Calculated properties

Within the RPA on formation and cohesion (on r2SCAN's orbitals), PCl₂F in Pnma, no. 62 is found to have a RPA atomization energy per atom of 2.89 eV/atom and a ΔE_f^RPA of -1.29 eV/atom. Within the RPA on formation and cohesion (on r2SCAN's orbitals), Ti6BAs2 in P-62m is found to have a RPA atomization energy per atom of 5.14 eV/atom. Within the RPA on formation and cohesion (on r2SCAN's orbitals), SbSe₂ in C2/m, no. 12 is found to have a RPA atomization energy per atom of 2.72 eV/atom and a ΔE_f^RPA of -0.23 eV/atom. Within the RPA on formation and cohesion (on r2SCAN's orbitals), PtIn₃ in Immm, no. 71 is found to have a RPA atomization energy per atom of 3.61 eV/atom. Within the RPA on formation and cohesion (on r2SCAN's orbitals), chalcopyrite-type BeSiP₂ is found to have a RPA atomization energy per atom of 4.08 eV/atom and a ΔE_f^RPA of -0.50 eV/atom. Ti₅Fe₃C in P4/mmm, no. 123 was studied in the RPA on formation and cohesion (on r2SCAN's orbitals), where its RPA atomization energy per atom equals 5.18 eV/atom. Mg2Rh in I4/mmm was studied in the RPA on formation and cohesion (on r2SCAN's orbitals), where its RPA atomization energy per atom equals 3.19 eV/atom and its ΔE_f^RPA equals -0.395 eV/atom.